First-principles data

Ga<sub>2</sub>GeSe (#122) was studied in HSE06, where its unit cell volume (Z = 4) equals 384.4 Å³ and its volume per atom equals 24.03 Å³.
Within GFN1-xTB (tight binding), Ag is found to have a unit cell volume (4 atoms) of 75.71 Å³.
Within r²SCAN+rVV10, YCuTe<sub>2</sub> (#10) is found to have a unit cell volume (8 atoms) of 220.6 Å³.
Ba<sub>2</sub>MgS<sub>2</sub>Cl<sub>2</sub> (#139) was studied in PBEsol, where its unit cell volume (14 atoms) equals 376.9 Å³.